{"formula": "GeB2F8", "sg": "C2/m, No. 12", "xc": "HSE06", "theoretical bandgap energy [eV]": 6.9}